Formula & Space group & System & Method & Thermoelectric power (TEP) at 600 K with doping of 1e+18 per cubic centimetre [uV/K] & Thermoelectric power (TEP) at 600 K with doping of 1e+19 per cubic centimetre [uV/K] & Thermoelectric power (TEP) at 600 K with doping of 1e+20 per cubic centimetre [uV/K] \\
\hline
Cu2CdSnTe3Se & Cm & conduction electrons & HSE06 with spin–orbit coupling & -407 & -228 & -92 \\